DFT results

SbSeS5 (space group P1) / r2SCAN and r2SCAN+rVV10 / ε_inf: 5.77 / ionic dielectric constant: 1.75 / index of refraction: 2.40 / birefringence Δn: 0.266 / below-bandgap Fresnel reflectance: 0.170 / electronic polarizability volume: 29.0 Å³ per formula unit
Hg(OH)F (space group P212121) / r²SCAN / ε_inf: 3.43 / ionic dielectric constant: 5.32 / index of refraction: 1.85 / birefringence Δn: 0.180 / below-bandgap Fresnel reflectance: 0.089 / electronic polarizability volume: 5.45 Å³ per formula unit
IrP2 (space group P21/c) / HSE / ε_inf: 13.9 / index of refraction: 3.73 / birefringence Δn: 0.150 / below-bandgap Fresnel reflectance: 0.333 / electronic polarizability volume: 8.87 Å³ per formula unit
Ba2TiO4 (space group I4/mmm) / r²SCAN (remark: has imaginary modes) / ε_inf: 4.75 / index of refraction: 2.18 / birefringence Δn: 0.055 / below-bandgap Fresnel reflectance: 0.138 / electronic polarizability volume: 14.2 Å³ per formula unit / maximum polar LO phonon wavenumber: 624 cm^-1 [observed: Ba2TiO4 (P21/c): refractive index 1.954 (at 589 nm, greatest principal value)]
DyOF (space group R-3m) / HSE / ε_inf: 3.13 / index of refraction: 1.77 / birefringence Δn: 0.055 / below-bandgap Fresnel reflectance: 0.077 / electronic polarizability volume: 3.87 Å³ per formula unit
Sr2CaSe3 (space group P-3m1) / HSE / ε_inf: 4.78 / index of refraction: 2.19 / birefringence Δn: 0.002 / below-bandgap Fresnel reflectance: 0.138 / electronic polarizability volume: 23.0 Å³ per formula unit
MgZn3O4 (space group Cm) / r²SCAN / ε_inf: 3.81 / ionic dielectric constant: 4.20 / index of refraction: 1.95 / birefringence Δn: 0.017 / below-bandgap Fresnel reflectance: 0.104 / electronic polarizability volume: 10.9 Å³ per formula unit
ZnNiSnF6 (space group P312) / r2SCAN+U and HSE06 / ε_inf: 2.73 / ionic dielectric constant: 15.0 / index of refraction: 1.65 / birefringence Δn: 0.012 / below-bandgap Fresnel reflectance: 0.060 / electronic polarizability volume: 10.9 Å³ per formula unit
Ba2IrNbO6 (space group Fm-3m) / HSE / ε_inf: 5.85 / index of refraction: 2.42 / birefringence Δn: 0.000 / below-bandgap Fresnel reflectance: 0.172 / electronic polarizability volume: 19.7 Å³ per formula unit
Sc2GeS4 (space group Pnma) / r²SCAN / ε_inf: 8.15 / ionic dielectric constant: 38.4 / index of refraction: 2.86 / birefringence Δn: 0.172 / below-bandgap Fresnel reflectance: 0.232 / electronic polarizability volume: 25.0 Å³ per formula unit
RhSnSbO6 (space group P42nm) / r²SCAN / ε_inf: 5.44 / ionic dielectric constant: 5.38 / index of refraction: 2.33 / birefringence Δn: 0.236 / below-bandgap Fresnel reflectance: 0.160 / electronic polarizability volume: 14.7 Å³ per formula unit
HfSnO3 (space group R-3) / HSE / ε_inf: 4.21 / index of refraction: 2.05 / birefringence Δn: 0.135 / below-bandgap Fresnel reflectance: 0.119 / electronic polarizability volume: 10.5 Å³ per formula unit
BiInO3 (space group Pna21) / HSE / ε_inf: 5.14 / index of refraction: 2.27 / birefringence Δn: 0.089 / below-bandgap Fresnel reflectance: 0.150 / electronic polarizability volume: 9.79 Å³ per formula unit
Na3MoO3F3 (space group R3) / HSE / ε_inf: 2.38 / index of refraction: 1.54 / birefringence Δn: 0.093 / below-bandgap Fresnel reflectance: 0.046 / electronic polarizability volume: 9.88 Å³ per formula unit
ZnC8O4F4·4H2O (space group P-1) / HSE / ε_inf: 2.55 / index of refraction: 1.60 / birefringence Δn: 0.256 / below-bandgap Fresnel reflectance: 0.053 / electronic polarizability volume: 21.8 Å³ per formula unit
BaSrAs2 (space group P-62m) / HSE / ε_inf: 6.98 / index of refraction: 2.64 / birefringence Δn: 0.511 / below-bandgap Fresnel reflectance: 0.203 / electronic polarizability volume: 21.1 Å³ per formula unit
Sn(SeO3)2 (space group P21/c) / r²SCAN / ε_inf: 3.35 / ionic dielectric constant: 5.45 / index of refraction: 1.83 / birefringence Δn: 0.141 / below-bandgap Fresnel reflectance: 0.086 / electronic polarizability volume: 14.2 Å³ per formula unit
BaZn2V2O8 (space group P-3) / r²SCAN / ε_inf: 3.22 / ionic dielectric constant: 5.21 / index of refraction: 1.79 / birefringence Δn: 0.034 / below-bandgap Fresnel reflectance: 0.081 / electronic polarizability volume: 22.1 Å³ per formula unit
FeVSbO6 (space group P42nm) / HSE06, on the structure from r2SCAN+U / ε_inf: 5.46
AlCrW2O8 (space group P2/c) / HSE / ε_inf: 6.02 / index of refraction: 2.45 / birefringence Δn: 0.209 / below-bandgap Fresnel reflectance: 0.177 / electronic polarizability volume: 18.4 Å³ per formula unit
Li8GeO6 (space group P63cm) / HSE / ε_inf: 2.69 / index of refraction: 1.64 / birefringence Δn: 0.005 / below-bandgap Fresnel reflectance: 0.059 / electronic polarizability volume: 11.9 Å³ per formula unit
disodium hexafluorotitanate (space group P321) / HSE / ε_inf: 1.99 / index of refraction: 1.41 / birefringence Δn: 0.012 / below-bandgap Fresnel reflectance: 0.029 / electronic polarizability volume: 7.29 Å³ per formula unit [observed: refractive index 1.419 (at 589 nm, middle principal value)]
Cu2HfS3 (space group P21/m) / r²SCAN / ε_inf: 8.85 / ionic dielectric constant: 7.97 / index of refraction: 2.98 / birefringence Δn: 0.206 / below-bandgap Fresnel reflectance: 0.247 / electronic polarizability volume: 19.7 Å³ per formula unit